DFT results

BGaO₅Si [#2] | r2SCAN | unit-cell volume 186.9 Å³ | number of atoms in the cell 16